DFT results

According to PET-MAD-S 1.6 (machine-learned potential), GaIn₅P₂Sb₄ (space group Cm) has a unit-cell volume (24 atoms) of 733.8 Å³. According to PET-OMat-S (machine-learned potential), WSrO₃ (space group Imma) has a unit-cell volume (Z = 4) of 274.2 Å³.